Simulation summary

Ba3Sc2S6 [#139], negative charge carriers (e⁻)
functional: HSE06+SOC
Seebeck coefficient α for a doping density of 1e+18/cm³ at 900 K: -614 uV/K
Seebeck coefficient α for a doping density of 1e+19/cm³ at 900 K: -416 uV/K
Seebeck coefficient α for a doping density of 1e+20/cm³ at 900 K: -218 uV/K
Seebeck coefficient α for a doping density of 1e+21/cm³ at 900 K: -67 uV/K

InGeTe3 [#162], p-type carriers
functional: r2SCAN+SOC
remark: The undoped crystal's own electrons and holes change the coefficient by 10 μV/K or more up to 10¹⁸ per cm³ at 600 K and up to 10¹⁹ at 900 K, and the second set's often at heavier doping and lower temperature too. Those values, of which some even have their sign reversed, hang on the gap, and on giving electrons and holes the same relaxation time. r2SCAN usually makes a gap too narrow. HSE06 gives these bands a gap of 0.78 eV
Seebeck coefficient α for a doping density of 1e+18/cm³ at 900 K: -42 uV/K
Seebeck coefficient α for a doping density of 1e+19/cm³ at 900 K: 316 uV/K
Seebeck coefficient α for a doping density of 1e+20/cm³ at 900 K: 283 uV/K
Seebeck coefficient α for a doping density of 1e+21/cm³ at 900 K: 139 uV/K

In4B6O15 [#146], p-type carriers
functional: HSE06+SOC
Seebeck coefficient α for a doping density of 1e+18/cm³ at 900 K: 754 uV/K
Seebeck coefficient α for a doping density of 1e+19/cm³ at 900 K: 556 uV/K
Seebeck coefficient α for a doping density of 1e+20/cm³ at 900 K: 357 uV/K
Seebeck coefficient α for a doping density of 1e+21/cm³ at 900 K: 152 uV/K

ThGeSe [#139], negative charge carriers (e⁻)
functional: r2SCAN+SOC
remark: The undoped crystal's own electrons and holes change the coefficient by 10 μV/K or more up to 10²¹ per cm³ at 300 K, up to 10²¹ at 600 K and up to 10²¹ at 900 K, and the second set's often at heavier doping and lower temperature too. Those values, of which some even have their sign reversed, hang on the overlap, and on giving electrons and holes the same relaxation time. r2SCAN can close a real gap
Seebeck coefficient α for a doping density of 1e+21/cm³ at 900 K: -28 uV/K

Bi3AlO6 [#36], negative charge carriers (e⁻)
functional: r2SCAN+SOC
Seebeck coefficient α for a doping density of 1e+18/cm³ at 900 K: -730 uV/K
Seebeck coefficient α for a doping density of 1e+19/cm³ at 900 K: -532 uV/K
Seebeck coefficient α for a doping density of 1e+20/cm³ at 900 K: -334 uV/K
Seebeck coefficient α for a doping density of 1e+21/cm³ at 900 K: -141 uV/K

x-Ca2SiO4, negative charge carriers (e⁻)
functional: HSE06+SOC
Seebeck coefficient α for a doping density of 1e+18/cm³ at 900 K: -549 uV/K
Seebeck coefficient α for a doping density of 1e+19/cm³ at 900 K: -353 uV/K
Seebeck coefficient α for a doping density of 1e+20/cm³ at 900 K: -169 uV/K

α-ZrNI [#59], negative charge carriers (e⁻)
functional: HSE06+SOC
Seebeck coefficient α for a doping density of 1e+18/cm³ at 900 K: -569 uV/K
Seebeck coefficient α for a doping density of 1e+19/cm³ at 900 K: -371 uV/K
Seebeck coefficient α for a doping density of 1e+20/cm³ at 900 K: -174 uV/K

SmCuSn [#186], p-type carriers
functional: r2SCAN+SOC
remark: The undoped crystal's own electrons and holes change the coefficient by 10 μV/K or more up to 10²⁰ per cm³ at 300 K, up to 10²⁰ at 600 K and up to 10²¹ at 900 K, and the second set's often at heavier doping and lower temperature too. Those values, of which some even have their sign reversed, hang on the overlap, and on giving electrons and holes the same relaxation time. r2SCAN can close a real gap. In the DFT code and without spin-orbit coupling, HSE06 gives these bands no gap
Seebeck coefficient α for a doping density of 1e+18/cm³ at 900 K: -33 uV/K
Seebeck coefficient α for a doping density of 1e+19/cm³ at 900 K: -32 uV/K
Seebeck coefficient α for a doping density of 1e+20/cm³ at 900 K: -29 uV/K
Seebeck coefficient α for a doping density of 1e+21/cm³ at 900 K: 21 uV/K